Computed values

GaSnBrCl4 (space group C2/m) was studied in r²SCAN+rVV10, where its electric field gradient (EFG) Vzz at gallium nuclei equals 2.36 ×10²¹ V/m², its gallium electric field gradient (EFG) asymmetry parameter equals 0.77, its magnitude of CQ(Ga) equals 9.77 MHz, its highest nuclear quadrupole resonance frequency of gallium equals 5.35 MHz, its electric field gradient (EFG) Vzz at tin nuclei equals -12.8 ×10²¹ V/m² and its tin electric field gradient (EFG) asymmetry parameter equals 0.76.
Within DFT (r2SCAN), Ta4GaSiC2 (space group P-6m2) is found to have an electric field gradient (EFG) Vzz at carbon nuclei of 0.00 ×10²¹ V/m².
Within r²SCAN+U, K2FeNpO6 (space group Fm-3m) is found to have an electric field gradient (EFG) Vzz at potassium nuclei of 0.005 ×10²¹ V/m², a potassium electric field gradient (EFG) asymmetry parameter of 0.00, a magnitude of CQ(K) of 0.0079 MHz, a highest nuclear quadrupole resonance frequency of potassium of 0.004 MHz, an electric field gradient (EFG) Vzz at iron nuclei of -0.062 ×10²¹ V/m² and an iron electric field gradient (EFG) asymmetry parameter of 0.00.
Hf8Si (space group I4/mmm) was studied in DFT (r2SCAN), where its electric field gradient (EFG) Vzz at silicon nuclei equals -0.71 ×10²¹ V/m² and its silicon electric field gradient (EFG) asymmetry parameter equals 0.00.
Within DFT (r2SCAN), YV2Ru2 (space group I4/mmm) is found to have an electric field gradient (EFG) Vzz at ruthenium nuclei of -9.78 ×10²¹ V/m², a ruthenium electric field gradient (EFG) asymmetry parameter of 0.00, a magnitude of CQ(Ru) of 109 MHz and a highest nuclear quadrupole resonance frequency of ruthenium of 32.6 MHz.
Within DFT (r2SCAN), Sr3Ga2Ge2 (space group C2/m) is found to have an electric field gradient (EFG) Vzz at gallium nuclei of -1.95 ×10²¹ V/m², a gallium electric field gradient (EFG) asymmetry parameter of 0.35, a magnitude of CQ(Ga) of 8.04 MHz, a highest nuclear quadrupole resonance frequency of gallium of 4.10 MHz, an electric field gradient (EFG) Vzz at germanium nuclei of 11.1 ×10²¹ V/m² and a germanium electric field gradient (EFG) asymmetry parameter of 0.51.
Within DFT (r2SCAN), YPd2Ga (space group R-3m) is found to have an electric field gradient (EFG) Vzz at yttrium nuclei of -6.30 ×10²¹ V/m², an yttrium electric field gradient (EFG) asymmetry parameter of 0.00, an electric field gradient (EFG) Vzz at palladium nuclei of 9.20 ×10²¹ V/m², a palladium electric field gradient (EFG) asymmetry parameter of 0.00, a magnitude of CQ(Pd) of 147 MHz and a highest nuclear quadrupole resonance frequency of palladium of 44.0 MHz.
CsRbKSb (space group P-3m1) was studied in r²SCAN+rVV10, where its electric field gradient (EFG) Vzz at antimony nuclei equals 1.95 ×10²¹ V/m², its antimony electric field gradient (EFG) asymmetry parameter equals 0.00, its magnitude of CQ(Sb) equals 25.6 MHz and its highest nuclear quadrupole resonance frequency of antimony equals 7.68 MHz.
Within DFT (r2SCAN), ZrMn2Ni9 (space group P4/mmm) is found to have an electric field gradient (EFG) Vzz at zirconium nuclei of -0.21 ×10²¹ V/m², a zirconium electric field gradient (EFG) asymmetry parameter of 0.00, a magnitude of CQ(Zr) of 0.893 MHz, a highest nuclear quadrupole resonance frequency of zirconium of 0.268 MHz, an electric field gradient (EFG) Vzz at manganese nuclei of -0.27 ×10²¹ V/m² and a manganese electric field gradient (EFG) asymmetry parameter of 0.00.
Ta3Ru4Zn (space group P4/mmm) was studied in DFT (r2SCAN), where its electric field gradient (EFG) Vzz at ruthenium nuclei equals 1.21 ×10²¹ V/m², its ruthenium electric field gradient (EFG) asymmetry parameter equals 0.37, its magnitude of CQ(Ru) equals 13.5 MHz, its highest nuclear quadrupole resonance frequency of ruthenium equals 3.95 MHz, its electric field gradient (EFG) Vzz at zinc nuclei equals 0.25 ×10²¹ V/m² and its zinc electric field gradient (EFG) asymmetry parameter equals 0.00.
Within r²SCAN+rVV10, K4HCl2F (space group P2/m) is found to have an electric field gradient (EFG) Vzz at hydrogen nuclei of -0.032 ×10²¹ V/m², a hydrogen electric field gradient (EFG) asymmetry parameter of 0.28, a magnitude of CQ(H) of 0.0022 MHz, a highest nuclear quadrupole resonance frequency of hydrogen of 0.0018 MHz, an electric field gradient (EFG) Vzz at fluorine nuclei of -0.55 ×10²¹ V/m² and a fluorine electric field gradient (EFG) asymmetry parameter of 0.52.
LaMg2Cu2 (space group I4/mmm) was studied in DFT (r2SCAN), where its electric field gradient (EFG) Vzz at lanthanum nuclei equals 2.95 ×10²¹ V/m², its lanthanum electric field gradient (EFG) asymmetry parameter equals 0.00, its magnitude of CQ(La) equals 14.7 MHz, its highest nuclear quadrupole resonance frequency of lanthanum equals 3.15 MHz, its electric field gradient (EFG) Vzz at magnesium nuclei equals -0.86 ×10²¹ V/m² and its magnesium electric field gradient (EFG) asymmetry parameter equals 0.00.
Within DFT (r2SCAN), LaNiRhSi2 (space group P4/nmm) is found to have an electric field gradient (EFG) Vzz at lanthanum nuclei of 1.13 ×10²¹ V/m², a lanthanum electric field gradient (EFG) asymmetry parameter of 0.00, a magnitude of CQ(La) of 5.61 MHz, a highest nuclear quadrupole resonance frequency of lanthanum of 1.20 MHz, an electric field gradient (EFG) Vzz at nickel nuclei of -1.11 ×10²¹ V/m² and a nickel electric field gradient (EFG) asymmetry parameter of 0.00.
Within DFT (r2SCAN), YMg4Pt2 (space group P42/mnm) is found to have an electric field gradient (EFG) Vzz at yttrium nuclei of -6.33 ×10²¹ V/m², an yttrium electric field gradient (EFG) asymmetry parameter of 0.36, an electric field gradient (EFG) Vzz at magnesium nuclei of 1.76 ×10²¹ V/m², a magnesium electric field gradient (EFG) asymmetry parameter of 0.34, a magnitude of CQ(Mg) of 8.48 MHz and a highest nuclear quadrupole resonance frequency of magnesium of 2.49 MHz.
HgZnS2 (space group Pna21) was studied in DFT (r2SCAN), where its electric field gradient (EFG) Vzz at zinc nuclei equals 0.45 ×10²¹ V/m², its zinc electric field gradient (EFG) asymmetry parameter equals 0.29, its magnitude of CQ(Zn) equals 1.33 MHz and its highest nuclear quadrupole resonance frequency of zinc equals 0.393 MHz.
C5NCl5 (space group Pc) was studied in r²SCAN+rVV10, where its electric field gradient (EFG) Vzz at nitrogen nuclei equals -8.75 ×10²¹ V/m², its nitrogen electric field gradient (EFG) asymmetry parameter equals 0.07, its magnitude of CQ(N) equals 4.33 MHz and its highest nuclear quadrupole resonance frequency of nitrogen equals 3.32 MHz.
Mn(SeO4)2 (space group C2/m) was studied in r²SCAN+rVV10, where its electric field gradient (EFG) Vzz at manganese nuclei equals -1.60 ×10²¹ V/m², its manganese electric field gradient (EFG) asymmetry parameter equals 0.19, its magnitude of CQ(Mn) equals 12.8 MHz, its highest nuclear quadrupole resonance frequency of manganese equals 3.81 MHz, its electric field gradient (EFG) Vzz at selenium nuclei equals -10.6 ×10²¹ V/m² and its selenium electric field gradient (EFG) asymmetry parameter equals 0.08.
RbMgSnTe3 (space group P21/m) was studied in r²SCAN+rVV10, where its electric field gradient (EFG) Vzz at rubidium nuclei equals -2.17 ×10²¹ V/m², its rubidium electric field gradient (EFG) asymmetry parameter equals 0.73, its magnitude of CQ(Rb) equals 7.00 MHz, its highest nuclear quadrupole resonance frequency of rubidium equals 3.80 MHz, its electric field gradient (EFG) Vzz at magnesium nuclei equals -0.35 ×10²¹ V/m² and its magnesium electric field gradient (EFG) asymmetry parameter equals 0.94.
HfFe4As2 (space group P42/mnm) was studied in DFT (r2SCAN), where its electric field gradient (EFG) Vzz at hafnium nuclei equals 5.50 ×10²¹ V/m², its hafnium electric field gradient (EFG) asymmetry parameter equals 0.74, its magnitude of CQ(Hf) equals 449 MHz, its highest nuclear quadrupole resonance frequency of hafnium equals 90.5 MHz, its electric field gradient (EFG) Vzz at iron nuclei equals 2.52 ×10²¹ V/m² and its iron electric field gradient (EFG) asymmetry parameter equals 0.94.
Within DFT (r2SCAN), LaCu4Si2 (space group Cmmm) is found to have an electric field gradient (EFG) Vzz at lanthanum nuclei of -1.81 ×10²¹ V/m², a lanthanum electric field gradient (EFG) asymmetry parameter of 0.55, a magnitude of CQ(La) of 9.00 MHz, a highest nuclear quadrupole resonance frequency of lanthanum of 1.87 MHz, an electric field gradient (EFG) Vzz at silicon nuclei of 3.15 ×10²¹ V/m² and a silicon electric field gradient (EFG) asymmetry parameter of 0.09.
Within DFT (r2SCAN), Hf3Ir2AuAl3 (space group P-62m) is found to have an electric field gradient (EFG) Vzz at aluminum nuclei of 2.17 ×10²¹ V/m² and an aluminum electric field gradient (EFG) asymmetry parameter of 0.75.
C14H12O2Se (space group C2/c) was studied in r²SCAN+rVV10, where its electric field gradient (EFG) Vzz at oxygen nuclei equals 15.6 ×10²¹ V/m², its oxygen electric field gradient (EFG) asymmetry parameter equals 0.91, its magnitude of CQ(O) equals 9.63 MHz, its highest nuclear quadrupole resonance frequency of oxygen equals 2.58 MHz, its electric field gradient (EFG) Vzz at selenium nuclei equals -40.3 ×10²¹ V/m² and its selenium electric field gradient (EFG) asymmetry parameter equals 0.98.
Mn2PdTe4 (space group Fd-3m) was studied in r²SCAN+rVV10, where its electric field gradient (EFG) Vzz at manganese nuclei equals -0.44 ×10²¹ V/m², its manganese electric field gradient (EFG) asymmetry parameter equals 0.00, its magnitude of CQ(Mn) equals 3.53 MHz, its highest nuclear quadrupole resonance frequency of manganese equals 1.06 MHz, its electric field gradient (EFG) Vzz at palladium nuclei equals 0.00 ×10²¹ V/m² and its electric field gradient (EFG) Vzz at tellurium nuclei equals 3.60 ×10²¹ V/m².
Mn(BH4)2 (space group I41/acd) was studied in DFT (r2SCAN), where its electric field gradient (EFG) Vzz at manganese nuclei equals -0.17 ×10²¹ V/m², its manganese electric field gradient (EFG) asymmetry parameter equals 0.05, its magnitude of CQ(Mn) equals 1.35 MHz, its highest nuclear quadrupole resonance frequency of manganese equals 0.406 MHz, its electric field gradient (EFG) Vzz at boron nuclei equals 0.39 ×10²¹ V/m² and its boron electric field gradient (EFG) asymmetry parameter equals 0.06.
LaRu2GeP (space group I4mm) was studied in DFT (r2SCAN), where its electric field gradient (EFG) Vzz at phosphorus nuclei equals 4.13 ×10²¹ V/m² and its phosphorus electric field gradient (EFG) asymmetry parameter equals 0.00.
Within DFT (r2SCAN), Y2HfO5 (space group Cmcm) is found to have an electric field gradient (EFG) Vzz at yttrium nuclei of 6.11 ×10²¹ V/m², an yttrium electric field gradient (EFG) asymmetry parameter of 0.45, an electric field gradient (EFG) Vzz at hafnium nuclei of 20.4 ×10²¹ V/m², a hafnium electric field gradient (EFG) asymmetry parameter of 0.99, a magnitude of CQ(Hf) of 1666 MHz and a highest nuclear quadrupole resonance frequency of hafnium of 319 MHz.
Within DFT (r2SCAN), Ba2Pd3PtAs4 (space group P-4m2) is found to have an electric field gradient (EFG) Vzz at barium nuclei of -1.52 ×10²¹ V/m², a barium electric field gradient (EFG) asymmetry parameter of 0.78, a magnitude of CQ(Ba) of 8.68 MHz and a highest nuclear quadrupole resonance frequency of barium of 4.75 MHz.
Within r²SCAN+U, CoPdRh2O6 (space group Cmmm) is found to have an electric field gradient (EFG) Vzz at cobalt nuclei of 8.44 ×10²¹ V/m², a cobalt electric field gradient (EFG) asymmetry parameter of 0.05, a magnitude of CQ(Co) of 85.7 MHz, a highest nuclear quadrupole resonance frequency of cobalt of 18.4 MHz, an electric field gradient (EFG) Vzz at rhodium nuclei of -7.51 ×10²¹ V/m² and a rhodium electric field gradient (EFG) asymmetry parameter of 0.91.
Within DFT (r2SCAN), YCoAl2 (space group Cmcm) is found to have an electric field gradient (EFG) Vzz at yttrium nuclei of -8.44 ×10²¹ V/m², an yttrium electric field gradient (EFG) asymmetry parameter of 0.64, an electric field gradient (EFG) Vzz at cobalt nuclei of 1.40 ×10²¹ V/m², a cobalt electric field gradient (EFG) asymmetry parameter of 0.81, a magnitude of CQ(Co) of 14.2 MHz and a highest nuclear quadrupole resonance frequency of cobalt of 2.83 MHz.
K2CdSnCl6 (space group R3) was studied in r²SCAN+rVV10, where its electric field gradient (EFG) Vzz at cadmium nuclei equals 1.07 ×10²¹ V/m², its cadmium electric field gradient (EFG) asymmetry parameter equals 0.00, its electric field gradient (EFG) Vzz at tin nuclei equals 1.24 ×10²¹ V/m² and its tin electric field gradient (EFG) asymmetry parameter equals 0.00.
Within DFT (r2SCAN), LiIrGe (space group P4/nmm) is found to have an electric field gradient (EFG) Vzz at lithium nuclei of -0.11 ×10²¹ V/m², a lithium electric field gradient (EFG) asymmetry parameter of 0.00, a magnitude of CQ(Li) of 0.107 MHz, a highest nuclear quadrupole resonance frequency of lithium of 0.053 MHz, an electric field gradient (EFG) Vzz at germanium nuclei of -3.83 ×10²¹ V/m² and a germanium electric field gradient (EFG) asymmetry parameter of 0.00.
Within DFT (r2SCAN), Ca2Cu15Zn2 (space group R-3m) is found to have an electric field gradient (EFG) Vzz at calcium nuclei of 1.12 ×10²¹ V/m², a calcium electric field gradient (EFG) asymmetry parameter of 0.00, a magnitude of CQ(Ca) of 1.11 MHz, a highest nuclear quadrupole resonance frequency of calcium of 0.238 MHz, an electric field gradient (EFG) Vzz at zinc nuclei of 2.65 ×10²¹ V/m² and a zinc electric field gradient (EFG) asymmetry parameter of 0.00.